DFT results

DFT-PBEsol gives Hf6CN5 (C2/m, no. 12) a unit cell volume of 275.4 Å³ and a number of formula units Z of 2.

vdW-DF-cx predicts that Os2Sc (Fd-3m, no. 227) has a unit cell volume (Z = 8) of 394.7 Å³.